Li2AgBi3Se6 in C2/m | HSE06 | calculated E_g^dir 1.46 eV | calculated E_g^SOC 0.54 eV | calculated SOC-corrected minimum direct gap 0.88 eV
CaLaAg3 in Cmcm | r2SCAN | spectral width of the hyperbolic regime 0.00 eV | interband ε_2 averaged over 800–2500 nm 42
Ba6As2PCl3 in C2/m | r2SCAN+rVV10 | electron mass 2° off the ab-plane normal 0.45 m0 | m_e* perpendicular to that axis 0.48 m0
film of TlI(010) on cubic ZnS(110) | r2SCAN+rVV10 with HSE06 band edges | VBO (TlI relative to ZnS) 0.52 eV
MoAl12 in Im-3, vanadium replacing Mo, substituted fraction x = 1/4 | r2SCAN (remark: doubtful) | energy of substitution 0.55 eV
AsTe2 in C2/m | r2SCAN+rVV10 | main component V_zz of the EFG tensor at As -7.86 ×10²¹ V/m² | EFG asymmetry parameter η at the As site 0.51 | size of the As NMR quadrupolar coupling C_Q 59.1 MHz | highest NQR transition frequency for As 30.8 MHz
CsSb2F7 in C2/c | r2SCAN (remark: without LO-TO splitting) | highest phonon wavenumber at q = 0 (without LO–TO splitting) 561 cm^-1
Sr2CaBN3 in P4/mmm, self-trapped hole (STH) | r2SCAN (remark: no self-trapped carrier was found) | polaron self-trapping energy 0.00 eV
Mo2PtCu in Pmm2 | r2SCAN (remark: without LO-TO splitting) | highest phonon wavenumber at q = 0 (without LO–TO splitting) 235 cm^-1
Sn5Ge4 in C2/m | r2SCAN | ρ_calc 5.53 g/cm³ | energy relative to competing phases 32 meV per atom | cohesion energy 3.50 eV/atom | density of states at the Fermi energy 0.01 per eV per atom
CdSe2O5 in C2/c | r2SCAN+D4 | E_f -1.01 eV/atom [expt.: CdSe2O5 (phase not stated): formation enthalpy = -828 kJ/mol (298 K)]
W2SnS6 in P3m1, -2% equibiaxial strain in (0001) | r2SCAN+D3(BJ) | a-axis lattice constant 3.236 angstrom | cell parameter along the c axis 18.61 angstrom | ρ_calc 6.678 g/cm³ | mean nearest-neighbour (NN) spacing 2.444 angstrom | min. Sn–1NN distance 2.493 angstrom | maximum first-shell bond length around tin 2.493 angstrom
glassy SiZrBON (26.8 at.% Si, 9.3 at.% Zr, 2.7 at.% B, 30.6 at.% O and 30.6 at.% N) | r2SCAN+rVV10 (remark: a learned potential made the glass) | P-wave velocity V_P 6.99 km/s | shear wave velocity 3.93 km/s
wurtzite AlP in P63mc, electrons as charge carriers | HSE06 + SOC | maximum PF/τ at room temperature with a Seebeck coefficient of at least 100 μV/K in magnitude 23 ×10¹⁰ W/(m K² s)
In2TeSe in I41/amd | r2SCAN+rVV10 | free-carrier plasma energy without interband screening 5.76 eV | minimum principal-axis bare plasma energy ħω_p,min 5.52 eV | ħω of the lowest plasmon 1.87 eV | energy width of the transparent range above the plasmon 0.06 eV | absorptance averaged over the solar spectrum in the opaque limit 40 % | daylight transmittance of a 10 nm film 51 %
Sn4(C2O4)(PO4)2 in P21/c | r2SCAN | elastic stiffness constant C44 20.4 GPa | elastic stiffness constant C55 28.8 GPa | elastic stiffness constant C66 10.5 GPa | elastic stiffness constant C15 -7.0 GPa | elastic stiffness constant C25 -5.1 GPa | elastic stiffness constant C35 -9.7 GPa